1. sulvanite-type copper niobium sulfide, F on the S site (F_S): r²SCAN with HSE06 band edges full width at half maximum of the emission band at room temperature for hole capture at charge 0 0.31 eV
2. monoclinic zirconium dioxide, O vacancy (V_O), site multiplicity 4, Wyckoff letter e, coordinates 0.43 0.17 0.66: DD-RSH-CAM (remark: further charges may be stable) full width at half maximum of the emission band at room temperature for hole capture at charge +1 0.67 eV
3. β-silicon nitride, Ag on the Si site (Ag_Si): r²SCAN with HSE06 band edges full width at half maximum of the emission band at room temperature for hole capture at charge -3 0.58 eV
4. Bi6MgO8(SO4)2 [C2, monoclinic], Fe on the Mg site (Fe_Mg): r²SCAN with HSE06 band edges full width at half maximum of the emission band at room temperature for hole capture at charge 0 0.65 eV
5. HfOS [P213], Nb on Hf's site: r²SCAN with HSE06 band edges full width at half maximum of the emission band at room temperature for hole capture at charge 0 0.44 eV
6. Zn2Si2AsP3 [C2, monoclinic], O on the As site (O_As): r²SCAN with HSE06 band edges full width at half maximum of the emission band at room temperature for hole capture at charge -1 0.46 eV
7. TiSi2O6 [C2/c], O vacancy, site 8f at 0.14 0.49 0.96: r²SCAN with HSE06 band edges full width at half maximum of the emission band at room temperature for hole capture at charge +1 0.73 eV
8. HZO [P-1, triclinic], Gd on the Zr site (Gd_Zr): r²SCAN with HSE06 band edges photoluminescence linewidth at room temperature for recombination of a conduction-band electron with the defect in charge state 0 0.62 eV
9. Rb2TbYO4 [P-3m1, trigonal], antisite Rb on the Tb sublattice (Rb_Tb): r²SCAN with HSE06 band edges (remark: further charges may be stable) photoluminescence linewidth at room temperature for recombination of a conduction-band electron with the defect in charge state -1 0.55 eV
10. BaSrCu2Se2F2 [P4mm, tetragonal], vanadium on the Cu site: r²SCAN with HSE06 band edges full width at half maximum of the emission band at room temperature for hole capture at charge 0 0.35 eV
11. Sr6ZrO8 [Fm-3m, cubic], O vacancy (V_O), site multiplicity 24, Wyckoff letter e, coordinates 0.21 0 0: r²SCAN with HSE06 band edges (remark: further charges may be stable) full width at half maximum of the emission band at room temperature for hole capture at charge +1 0.58 eV
12. lithium hexachloroniobate [R-3, rhombohedral], Li self-interstitial (Li_i): r²SCAN+rVV10 with HSE06 band edges (remark: further charges may be stable; The perfect crystal gains by a distortion that a defect or a carrier set off in another calculation, so it is probably unstable at 0 K, and these numbers are for the undistorted form) full width at half maximum of the emission band at room temperature for hole capture at charge 0 0.44 eV
13. monazite-type strontium selenate, Sm on the Sr site (Sm_Sr): r²SCAN with HSE06 band edges full width at half maximum of the emission band at room temperature for hole capture at charge -1 0.74 eV
14. rock-salt SrO [Fm-3m], Na on Sr's site: r²SCAN with HSE06 band edges (remark: further charges may be stable) photoluminescence linewidth at room temperature for recombination of a conduction-band electron with the defect in charge state 0 0.53 eV
15. double perovskite Ba2DySbO6, O vacancy (V_O): r²SCAN with HSE06 band edges (remark: further charges may be stable) photoluminescence linewidth at room temperature for recombination of a conduction-band electron with the defect in charge state +1 0.70 eV
16. zinc azide [P21/c, monoclinic], C on the N site (C_N), site multiplicity 4, Wyckoff letter e, coordinates 0.41 0.57 0.82: r²SCAN+rVV10 with HSE06 band edges photoluminescence linewidth at room temperature for recombination of a conduction-band electron with the defect in charge state 0 0.55 eV